Computed values

compound	symmetry	system	theory	remark	result
Na2ZnSiSe4	C2	-	DFT-r2SCAN	-	enthalpy of formation -0.94 eV per atom
spinel MgTi2S4	-	double counting: fixed, kelvin: 600	PBEsol+DMFT at 600 K with a fixed double counting, paramagnetic	-	Eg (DMFT, paramagnetic) 0.0 eV; DMFT quasiparticle mass enhancement m*/mb 1.8; coefficient of the T-linear electronic heat capacity per formula unit in DMFT 35.9 mJ/(mol K²); largest long-lived local moment along one axis in paramagnetic DMFT 0.6 μB; maximum instantaneous local moment along a single axis (DMFT) 1.54 μB
SbVS4	No. 10	freestanding sheet, layer count 1	DFT (LDA)	doubtful	energy of cleavage 0.36 J/m2
LiMoO3	No. 44	-	DFT-r2SCAN	-	enthalpy of formation -2.18 eV per atom